DFT results

[optB88-vdW] Ni3Ag (C2/m) (remark: another spin order may be lower): magnetic moment = 1.65 μB per formula unit